intermetallic NiCu (space group C2/m); CHGNet 0.3.0 (machine-learned potential); unit cell volume 134.5 Å³; number of atoms in the cell 12
Hf$_4$CN$_3$ (space group Pm$\bar{3}$m); MS0; cell volume V 92.93 Å³; number of formula units Z 1
CaB$_2$Te$_4$ (space group I4/m); MS2; volume of the conventional unit cell (14 atoms) 390.2 Å³; volume per atom 27.87 Å³
Sr$_4$Fe$_6$O$_{13}$ (strontium iron oxide) (space group Iba2); HSE06; unit cell volume (92 atoms) 1164 Å³
Ba3AgCuO5 (space group C2/c); r2SCAN; cell volume V (40 atoms) 682.0 Å³; volume per atom 17.05 Å³
intermetallic CrGa$_4$ (space group Im$\bar{3}$m); r2SCAN; volume of the conventional unit cell 175.6 Å³; number of formula units Z 2; volume per atom 17.56 Å³
TlVCl3 (space group Pnma); r²SCAN+U+rVV10; conventional cell volume (20 atoms) 489.6 Å³
cubic Laves phase lanthanum dialuminide; r²SCAN0; cell volume (24 atoms) 536.9 Å³; volume per atom 22.37 Å³
MgSO$_3$·5H$_2$O (space group P1); r²SCAN+rVV10; conventional cell volume (20 atoms) 171.8 Å³
carbon (C) (space group I4/mmm); rVV10; cell volume V (4 atoms) 29.73 Å³
Au5In (space group P2/m); PBEsol; unit-cell volume (6 atoms) 105.6 Å³
Fe$_4$B$_6$O$_{13}$ (space group I$\bar{4}$2m); r²SCAN+U; cell volume V 428.3 Å³; number of formula units Z 2